Calculated properties

GaTi5 [P-62m, no. 189] / r²SCAN / energy above hull: 48 meV/atom / cohesive energy: 4.56 eV/atom / states at Fermi level: 0.81 per eV per atom / unenhanced Sommerfeld coefficient: 11.40 mJ/(mol K²) / density: 5.13 g/cm³
MnB4 [Pnnm] / PBEsol+DMFT / electronic heat capacity coefficient γ: 9.065 mJ/(mol K²)
AlInTi2C [P4/mmm, no. 123], on the lattice of Sc2InAlC / PBEsol+DMFT / electronic heat capacity coefficient γ: 15.470 mJ/(mol K²)
RhTa5 [C2/m, no. 12] / PBEsol+DMFT / electronic heat capacity coefficient γ: 8.316 mJ/(mol K²)
InBa2SbP [P2_1/m, no. 11] / r2SCAN+rVV10 / energy above hull: 100 meV/atom / cohesive energy: 3.67 eV/atom / states at Fermi level: 0.51 per eV per atom / unenhanced Sommerfeld coefficient: 6.05 mJ/(mol K²) / density: 4.96 g/cm³ / formation energy with spin-orbit coupling: -0.989 eV/atom
Hf7CeO16 [P-1, no. 2] / r²SCAN / vibrational entropy (50 K): 29 J/(mol K) / vibrational entropy (100 K): 115 J/(mol K) / vibrational entropy (200 K): 305 J/(mol K) / vibrational entropy (298 K): 468 J/(mol K) / vibrational entropy (600 K): 828 J/(mol K) / vibrational entropy (1000 K): 1121 J/(mol K)
Co2S [Cmcm, no. 63], at 4 GPa / PBEsol+DMFT / electronic heat capacity coefficient γ: 7.686 mJ/(mol K²)
RuLaK2O6 [Fm-3m, no. 225] / PBEsol+DMFT / electronic heat capacity coefficient γ: 18.64 mJ/(mol K²)